LDA predicts that As2LaNa3 (P-3m1) has a me* of 0.56 m_0.
r2SCAN+rVV10 gives Cd3Te4Zn (P-43m) a square root of the per-axis mean-square displacement (MSD) of Cd at 298 K of 0.148 Å, a square root of the per-axis mean-square displacement (MSD) of Zn at 298 K of 0.140 Å and a square root of the per-axis mean-square displacement (MSD) of Te at 298 K of 0.125 Å.
r2SCAN+U predicts that BaFe4LuO7 (P2_1) has an atomic volume of 14 Å^3/atom.
LDA predicts that Ni2Sc2Se7 (Fd-3m) (remark: doubtful: it includes the strain energy of another functional's geometry) has a formation energy per atom of -0.8 eV per atom.
r2SCAN+rVV10 predicts that C12H14BiBr5N2 (P2_1) has an energy separation between the two highest valence bands of 0.00 eV.
r2SCAN predicts that Ag6InZn (P4/mmm) has an indium 5p occupation number per atom of 2.7 and an occupied In 5p band centre relative to EF of -3.31 eV.
RPA@r2SCAN predicts that TiWMn (I4mm) has a formation energy per atom of -0.1 eV per atom.
r2SCAN predicts that Mg5Si3 (P4/ncc) has a real part of the dielectric function at 633 nm of 10 and an Im(ε) at 633 nm of 29.
r2SCAN with HSE06 band edges predicts that interstitial sulfur (S_i) in α-yttrium fluorosulfide (P4/nmm) (remark: further charges may be stable) has a ZPL energy for electron capture by the +1 charge state of 1.46 eV, a relaxation energy for electron capture in charge state +1 of 0.51 eV, a mean energy of the phonons coupled to electron capture by a center of charge +1 of 35 meV, a lower limit of the Huang-Rhys parameter for electron capture at q = +1 of 14.5, a classical ΔEb for nonradiative electron capture at charge +1 of 0.44 eV and a free-to-bound emission peak (radiative electron capture, initial q = +1) of 0.95 eV.
HSE06 gives Au2Se4SiSr (C222_1) (carriers: electrons) a minimum direct CB1–CB2 splitting near the CBM (HSE06, up to 5 eV) of 0.92 eV.
HSE06 predicts that HgTe5Zn4 (R3m) (at 0.5 GPa) has a lowest optical-branch frequency at the BZ center (negative for an imaginary mode) of 22.92 1/cm.
r2SCAN predicts that BaCaPb (Pnma) has an average Bader charge of Ba of 1.16 e, an average Bader charge of Ca of 1.30 e and an average Bader charge of Pb of -2.45 e.
r2SCAN gives a Ge2Mn6Sn4Tb(0001) slab (P6/mmm) a WF of 4.6 eV.
r2SCAN gives Ba2CaIr3O12 (C2/m) a magnetization M of 0.3 μB per atom.
r2SCAN+rVV10 predicts that the (112) surface of Ag2GaSbTe4 (Fmm2) (ending in 2 Te over GaTe) has a WF of 4.6 eV.
r2SCAN with spin–orbit coupling gives MnRhTa2 (P4/mmm) a spin part of the magnetisation of 0.48 T.
HSE06 with spin–orbit coupling gives n-type carriers in Cs2P3 (Fmmm) a peak thermoelectric power factor per relaxation time at 300 K of 8.9 ×10¹⁰ W/(m K² s), a peak thermoelectric power factor per relaxation time at 600 K of 21 ×10¹⁰ W/(m K² s) and a peak thermoelectric power factor per relaxation time at 900 K of 28 ×10¹⁰ W/(m K² s).
PBEsol predicts that the (010) surface of CaNb2O6 (C2/m) (5.7 Å film) has a surface energy γ of 1.0 J m-2.
r2SCAN gives BeCdP4Si2 (I-4) a G-modulus of 55.7 GPa, a Young modulus of 139 GPa, a Poisson's coefficient ν of 0.24, a calculated density of 3.31 g/cm³, a bulk modulus of elasticity of 90.1 GPa and an AU of 0.41.
r2SCAN gives PtCu5Au6 (Immm) an average interband contribution to Im(ε) in the 800–2500 nm range of 24.
r2SCAN+rVV10 and r2SCAN predicts that germanium diselenide (Ibam) has a frequency of the most intense Raman mode of 221 1/cm, an area % of the strongest Raman peak of 55, a scattering efficiency of the most intense Raman band of 6800 ×10⁻⁹ per cm per sr, a combined scattering efficiency of all Raman-active modes of 12000 ×10⁻⁹ per cm per sr and a mean ε∞ of 5.78.
r2SCAN with HSE06 band edges predicts that a selenium vacancy (VSe) in ullmannite-type IrSbSe (P2_13) (remark: further charges may be stable) has a (2+/+) CTL above the VBM of 0.49 eV, a (2+/+) CTL below the CBM of 1.42 eV, a (+/0) CTL above the VBM of 0.58 eV, a (+/0) CTL below the CBM of 1.32 eV, a (0/−) CTL above the VBM of 1.57 eV and a (0/−) CTL below the CBM of 0.34 eV.
r2SCAN+U+rVV10 gives Cl6K2RbTi (P1) a magnetization M of 0.1 μB per atom.
r2SCAN gives MnPd4Pt (Cmmm) an interband ε2 at 3 eV of 13 and an interband ε2 at 5 eV of 5.1.